First-principles data

Calculations on Ac2UNpN6 [Fm-3m] with r²SCAN shifted to the HSE06 gap yield a n(0) of 3.18, a high-frequency dielectric constant ε∞ of 10.1, a 589 nm refractive index of 4.10, a lowest photon energy with direct absorption coefficient α_dir ≥ 1 μm⁻¹ of 1.83 eV, a calculated E_onset − Eg of 0.17 eV and a lowest photon energy with direct absorption coefficient α_dir ≥ 10 μm⁻¹ of 2.15 eV.

With r²SCAN+rVV10 shifted to the HSE06 gap, we obtain for ZrCl4 [P2/c] a n(0) of 1.90, a high-frequency dielectric constant ε∞ of 3.62, a 589 nm refractive index of 1.95, a zero-frequency electronic birefringence Δn(0) of 0.089, a birefringence at a wavelength of 589 nm of 0.103 and a Vd of 24.